First-principles data

Formula & Space group & Case & measured & Method & Remark & Result \\
\hline
Sc3Ni2Ge3 & Cmcm & - & - & DFT-r2SCAN & - & per-atom electron population of the occupied Sc(3d) states 1.9; band center ε_3d − E$_F$ of occupied Sc states -2.18 eV; per-atom electron population of the occupied Ni(3d) states 8.9; band center ε_3d − E$_F$ of occupied Ni states -2.26 eV; per-atom electron population of the occupied Ge(4s) states 1.4; band center ε_4s − E$_F$ of occupied Ge states -9.20 eV \\
ZnSnSb0.75As1.25 & I-42d & random alloy & - & r2SCAN+rVV10 & - & mixing energy per atom (ΔE$_{mix}$) 18.2 meV/atom; Ω (regular solution model) 0.156 eV per shared site; ρ$_{calc}$ 5.64 g/cc; relative volume deviation from Vegard's law 0.0 % \\
orthorhombic PbAu$_3$La$_4$ & Pmm2 & - & - & DFT-PBEsol & without LO-TO splitting & maximum zone-center phonon frequency (no LO-TO splitting) 137 cm^-1 \\
monoclinic FeNi$_2$Te$_6$ & C2/m & - & - & DFT-HSE06 & - & calculated band gap 0.0 eV \\
orthorhombic Ru$_5$W & Amm2 & 99Ru Mössbauer resonance & - & DFT-r2SCAN & - & average isomer shift relative to Ru metal 0.03 mm/s \\
I41/amd ScPO4(110) on C2/m Y2Si2O7(110) & - & - & - & r2SCAN+rVV10 & - & ideal work of separation 0.80 J/m²; shortest film–substrate distance 2.05 Å; interface dipole 0.76 eV \\
orthorhombic Al$_5$Ta$_2$Ge$_5$ & Cmcm & - & - & DFT-r2SCAN & - & bare conduction-electron plasma energy E$_p$ 2.53 eV; minimum unscreened plasma energy over polarizations 1.59 eV; lowest plasmon frequency 17.49 eV; opaque-surface solar absorptance α$_{sol}$ 44 %; visible transmittance T$_{vis}$ at a film thickness of 10 nm 16 %; width of the energy range where the principal components of Re ε differ in sign 0.00 eV \\
monoclinic BiSn$_4$In & C2/m & - & - & DFT-r2SCAN & - & D(E$_F$) with spin-orbit interaction 0.48 per eV per atom \\
BiNiO(AsO4) & P-1 & at 300 K & - & r2SCAN+U & - & 100 × F$_{cubic}$/F$_{harmonic}$ at classical thermal displacements 15; 4ph percentage of the scattering rate of heat-carrying modes 5; off-diagonal contribution to lattice thermal conductivity in percent 5 \\
orthorhombic Sn$_2$Pt$_2$NbY & Pmn2$_1$ & - & - & DFT-r2SCAN & signs depend on the cell's orientation & e$_{15}$ component of the piezoelectric stress tensor 0.02 C/m2; e$_{24}$ component of the piezoelectric stress tensor 0.16 C/m2; e$_{31}$ component of the piezoelectric stress tensor -0.03 C/m2; e$_{32}$ component of the piezoelectric stress tensor 0.10 C/m2; e$_{33}$ component of the piezoelectric stress tensor 0.11 C/m2 \\
orthorhombic La$_3$Si$_2$ & Immm & - & - & DFT-r2SCAN & - & volume-normalized absorption cross section of a small nanosphere in water (400–700 nm) 17 μm²/μm³; volume-normalized absorption cross section of a small nanosphere in water (700–1350 nm) 5.5 μm²/μm³ \\
rhombohedral Au$_4$Th$_3$ & R$\bar{3}$ & - & - & DFT-r2SCAN & - & Fermi-level DOS projected onto Th 6d orbitals (per eV per Th atom) 1.27; Fermi-level DOS projected onto Th 5f orbitals (per eV per Th atom) 0.31; Fermi-level DOS projected onto Au 5d orbitals (per eV per Au atom) 0.094 \\
hexagonal SnAgSc & P6$_3$mc & - & - & DFT-HSE06 & - & calculated band gap 0.0 eV \\
hexagonal BiAu$_2$La & P6$_3$/mmc & - & - & r2SCAN+rVV10 & - & D(E$_F$) with spin-orbit interaction 0.25 per eV per atom \\
cubic Rh$_3$ZrB & Pm$\bar{3}$m & (111) slab, terminated by half a layer of B, with ZrRh$_3$ beneath & - & DFT-r2SCAN & - & Δz of surface B (positive away from the slab center) -0.07 Å \\
zinc-blende AlP & - & - & refractive index = 3 (zincblende, 300 K) & HSE06+BSE & - & n$_{BSE}$(589 nm) 3.142 \\